Pnnm CaCl2(010) on Pnma SnSe(100), fit 2 by r2SCAN+rVV10 with HSE06 band edges → valence offset (film less substrate) -3.77 eV, conduction offset (film less substrate) 2.30 eV
cubic Li3Sb(110) on top of tetragonal Si3Ge(112) [diamond structure (110)] by r2SCAN+rVV10 with HSE06 band edges → valence offset (film less substrate) -0.0952 eV, conduction offset (film less substrate) 0.108 eV
orthorhombic YCuS2(001) on top of orthorhombic GeSe(100) by r2SCAN+rVV10 with HSE06 band edges → valence offset (film less substrate) -1.06 eV, conduction offset (film less substrate) 0.26 eV
half-Heusler TmNiSb(110) on top of monoclinic CuNbO3(110) by r2SCAN+rVV10 with HSE06 band edges (remark: 4f levels left out) → valence offset (film less substrate) 1.67 eV, conduction offset (film less substrate) -0.193 eV
cubic SrO(100) on top of monoclinic As2Te3(201) by r2SCAN+rVV10 with HSE06 band edges → valence offset (film less substrate) -0.520 eV, conduction offset (film less substrate) 3.59 eV
tetragonal AgInSe2(110) on top of chalcopyrite AgGaTe2(110) by r2SCAN+rVV10 with dielectric-dependent hybrid r2SCAN band edges (remark: not checked against measurements) → valence offset (film less substrate) -0.58 eV, conduction offset (film less substrate) -0.69 eV
X1-La2SiO5(10-1) on top of orthorhombic RuSb2(010) by r2SCAN+rVV10 with HSE06 band edges → valence offset (film less substrate) -2.52 eV, conduction offset (film less substrate) 3.20 eV
TiO2(101) [I41/amd] on top of cubic La2Hf2O7(110) by r2SCAN+rVV10 with HSE06 band edges → valence offset (film less substrate) -0.31 eV, conduction offset (film less substrate) -2.62 eV
orthorhombic BaSiN2(010) on top of trigonal CaMg2Bi2(10-11) by r2SCAN+rVV10 with HSE06 band edges → valence offset (film less substrate) -1.71 eV, conduction offset (film less substrate) 1.86 eV
R-3c Al2O3(01-12) on Pca21 ZrO2(110) by r2SCAN+rVV10 with HSE06 band edges → valence offset (film less substrate) -0.492 eV, conduction offset (film less substrate) 2.20 eV
monoclinic Ga4GeO8(001) on top of kesterite Cu2ZnGeTe4(100) by r2SCAN+rVV10 with HSE06 band edges → valence offset (film less substrate) -3.81 eV, conduction offset (film less substrate) 0.05 eV
tetragonal MgF2(101) on top of rhombohedral InGaZnO4(11-20) by r2SCAN+rVV10 with HSE06 band edges → valence offset (film less substrate) -3.25 eV, conduction offset (film less substrate) 3.40 eV